According to r²SCAN, Zn11CoZr in No. 12 has a states at the Fermi level per eV per atom of its element (Zr 4d) of 0.98, a states at the Fermi level per eV per atom of its element (Co 3d) of 1.24 and a states at the Fermi level per eV per atom of its element (Zn 3d) of 0.008. According to r²SCAN, Pd4La2GeSb3 in No. 115 has a states at the Fermi level per eV per atom of its element (La 5d) of 0.49, a states at the Fermi level per eV per atom of its element (La 4f) of 0.10, a states at the Fermi level per eV per atom of its element (Pd 4d) of 0.25, a states at the Fermi level per eV per atom of its element (Ge 4s) of 0.071, a states at the Fermi level per eV per atom of its element (Ge 4p) of 0.37 and a states at the Fermi level per eV per atom of its element (Sb 5s) of 0.043. According to r²SCAN, Ca2Ir3PtGe4 in P-4m2 has a states at the Fermi level per eV per atom of its element (Ca 3d) of 0.41, a states at the Fermi level per eV per atom of its element (Ir 5d) of 0.61, a states at the Fermi level per eV per atom of its element (Pt 5d) of 0.27, a states at the Fermi level per eV per atom of its element (Ge 4s) of 0.040 and a states at the Fermi level per eV per atom of its element (Ge 4p) of 0.46. According to r²SCAN, PtRhLa2P2 in No. 187 has a states at the Fermi level per eV per atom of its element (La 5d) of 0.22, a states at the Fermi level per eV per atom of its element (La 4f) of 0.048, a states at the Fermi level per eV per atom of its element (Rh 4d) of 0.34, a states at the Fermi level per eV per atom of its element (Pt 5d) of 0.16 and a states at the Fermi level per eV per atom of its element (P 3p) of 0.21.